{"compound": "NbTa5", "space_group": "Cmmm", "method": "DFT-r2SCAN", "bare conduction-electron plasma energy Ep [eV]": 8.24, "smallest principal Drude plasma energy ħω_p [eV]": 7.90, "lowest plasmon frequency [eV]": 22.32, "quasi-static Q_LSPR (−ε1/ε2) at 633 nm": 0.56, "solar absorptance at zero transmittance [%]": 32, "visible light transmittance of a 10 nm film [%]": 43}